Calculated properties

Compound; Theory; Remark; Vibrational entropy at 300 K [k_B per atom]; Zero-point energy [meV/atom]
(La2O3)0.351(HfO2)0.649 glass; r²SCAN+rVV10; a learned potential made the glass; 2.85; 57.7